First-principles data

orthorhombic Na4TlCl5 (Cmcm, No. 63) by r2SCAN+rVV10 → total spin moment 0.00 μB/formula unit